Computed values

Crystal; Symmetry; System; measured; Method; Remark; Result
magnesium aluminum selenide (MgAl2Se4); I-4; -; -; r²SCAN+rVV10 and r²SCAN; -; "centre of the most intense infrared absorption band 339 cm⁻¹; integrated IR intensity (strongest peak) 636 km/mol; summed IR intensity ΣI_IR 2323 km/mol; highest LO frequency of the IR-active modes 408 cm⁻¹"
Mo0.75W0.25Se2/HfNI heterobilayer; -; -; -; HSE06 with r²SCAN's spin-orbit shift; -; "calculated energy gap of HfNI 1.37 eV; calculated energy gap of Mo0.75W0.25Se2 1.78 eV"
Li2PtH2; Immm; holes; -; HSE06 + SOC; -; "Seebeck coefficient (1e+18 cm⁻³ doping, 600 K) 11 uV/K; Seebeck coefficient (1e+19 cm⁻³ doping, 600 K) 11 uV/K; Seebeck coefficient (1e+20 cm⁻³ doping, 600 K) 11 uV/K; Seebeck coefficient (1e+21 cm⁻³ doping, 600 K) 6 uV/K"
F2IRb; R-3m; -; -; r2SCAN; -; "electron density-of-states effective mass 0.93 mₑ; effective density of states in the conduction band at 300 K 2.3e+19 cm⁻³; energy separation between the two lowest conduction bands 3.08 eV; effective mass of holes 3.2 mₑ; density-of-states mass md* for holes 5.9 mₑ; VB effective density of states at 300 K 3.6e+20 cm⁻³"
amorphous (HfO2)0.698(TiO2)0.26(Ta2O5)0.042; -; -; -; r²SCAN+rVV10; "a learned potential made the glass; this method failed its lab check; its conductivities tend to be low"; "Allen-Feldman thermal conductivity at 300 K 0.859 W m-1 K-1; Dth at 300 K 0.336 mm²/s"
HfZrMoCo; P4mm; -; -; MACE-MPA-0 (machine-learned potential); -; volume per atom 17.3 Å³ per atom
ZnIn2Te4 (zinc indium telluride); I-4; -; a = 6.122, c = 12.24 Å (defect chalcopyrite, 298 K); PBEsol; -; "lattice constant a 6.102 Å; lattice parameter c 12.306 Å"
strontium iridium tin germanide (SrIrSn2Ge); I4mm; -; -; r2SCAN; -; "average Bader volume per Sr atom 19.5 Å^3; average Bader volume per Ir atom 27.5 Å^3; average Bader volume per Sn atom 24.3 Å^3; average Bader volume per Ge atom 23.9 Å^3"